According to r²SCAN, MoTiS3 in P21/m has a bulk elastic modulus of 95 GPa. At the r²SCAN level, NiCoCr2 in Pmmm shows a bulk elastic modulus of 125 GPa. According to r²SCAN, Ta2YN4 in Cmcm has a bulk elastic modulus of 268 GPa. According to r²SCAN+U, Ti5Sr5O13 in P-1 has a bulk elastic modulus of 135 GPa. According to PET-OMat-S (machine-learned potential), Pt6WTa in P-6m2 has a bulk elastic modulus of 260 GPa. At the r²SCAN level, Pd2SbTe2 in P63/mmc shows a bulk elastic modulus of 55 GPa. According to r²SCAN, Ni2ZrB2 in I4/mmm has a bulk elastic modulus of 245 GPa. According to r²SCAN, CdPt4PaTh4 in P4/m has a bulk elastic modulus of 116 GPa. According to r²SCAN, Cu2Eu in Imma has a bulk elastic modulus of 61 GPa. At the HSEsol+SOC level, Na3ClBr2 in P-3m1 shows a bulk elastic modulus of 24 GPa. At the r²SCAN level, Sn4S7O in P1 shows a bulk elastic modulus of 15 GPa. According to GGA-PBEsol, Pd3ScCd2 in P4/mmm has a bulk elastic modulus of 132 GPa. According to r²SCAN, Ti3V3Ga2 in R32 has a bulk elastic modulus of 124 GPa. According to r²SCAN, Pt4Fe in R-3m has a bulk elastic modulus of 247 GPa. At the r²SCAN level, Ba2In2O5 in P4/mmm shows a bulk elastic modulus of 108 GPa. According to r²SCAN, Zn18ScLa17Si18 in P-62m has a bulk elastic modulus of 80 GPa. According to r²SCAN, Ga12AuPtSr2 in I4/mmm has a bulk elastic modulus of 73 GPa. At the r²SCAN level, Co2MnY2 in Immm (remark: doubtful) shows a bulk elastic modulus of 76 GPa. At the r²SCAN level, Sn2AlCa2 in C2/m shows a bulk elastic modulus of 44 GPa. At the r²SCAN+rVV10 level, ZrS3 in P21/m shows a bulk elastic modulus of 43 GPa. According to r²SCAN+rVV10, In2MgSe4 in P-42m has a bulk elastic modulus of 37 GPa. At the r²SCAN+U level, FeMnSi2O6 in C2/c shows a bulk elastic modulus of 91 GPa. At the r²SCAN level, SrPt3Al5 in Cmcm shows a bulk elastic modulus of 113 GPa. According to r²SCAN, Cd2YNaS4 in P-3m1 has a bulk elastic modulus of 51 GPa.